{"formula": "non-crystalline SrTiO₃", "case": "In substituting for Ti", "xc": "DFT-HSE06", "remark": "this method missed its lab check; a learned potential made the glass", "spread (1σ) across sites of the vertical defect level above Ev for charge 0 to -1 [eV]": 0.47, "spread (1σ) across sites of the vertical defect level above Ev for charge -3 to -2 [eV]": 0.14}
{"formula": "amorphous Hf2Si2O5N2", "case": "electrons trapped by the film itself", "xc": "DFT-HSE06", "remark": "this method missed its lab check in oxides; a learned potential made the glass; only 2 of 6 sites gave a value", "spread (1σ) across sites of the vertical defect level above Ev for charge -1 to -2 [eV]": 0.42}
{"formula": "amorphous Al2O3", "case": "Na on Al's site", "xc": "DFT-HSE06", "remark": "this method missed its lab check; a learned potential made the glass", "spread (1σ) across sites of the vertical defect level above Ev for charge -1 to -2 [eV]": 0.32}
{"formula": "non-crystalline ZrSiO₄", "case": "W substituting for Zr", "xc": "DFT-HSE06", "remark": "this method missed its lab check; a learned potential made the glass", "spread (1σ) across sites of the vertical defect level above Ev for charge +2 to +1 [eV]": 0.49, "spread (1σ) across sites of the vertical defect level above Ev for charge +1 to +2 [eV]": 0.38, "spread (1σ) across sites of the vertical defect level above Ev for charge +1 to 0 [eV]": 0.30, "spread (1σ) across sites of the vertical defect level above Ev for charge 0 to +1 [eV]": 0.24, "spread (1σ) across sites of the vertical defect level above Ev for charge -1 to 0 [eV]": 0.60}
{"formula": "non-crystalline La₂Si₂O₇", "case": "C substituting for O", "xc": "DFT-HSE06", "remark": "this method missed its lab check; a learned potential made the glass", "spread (1σ) across sites of the vertical defect level above Ev for charge +2 to +1 [eV]": 0.75, "spread (1σ) across sites of the vertical defect level above Ev for charge +1 to +2 [eV]": 0.58, "spread (1σ) across sites of the vertical defect level above Ev for charge +1 to 0 [eV]": 0.35, "spread (1σ) across sites of the vertical defect level above Ev for charge 0 to +1 [eV]": 0.48, "spread (1σ) across sites of the vertical defect level above Ev for charge -1 to 0 [eV]": 0.66, "spread (1σ) across sites of the vertical defect level above Ev for charge -1 to -2 [eV]": 0.41}
{"formula": "non-crystalline InGaZnO₄", "case": "H interstitial", "xc": "DFT-HSE06", "remark": "this method missed its lab check; a learned potential made the glass", "spread (1σ) across sites of the vertical defect level above Ev for charge -1 to 0 [eV]": 0.60}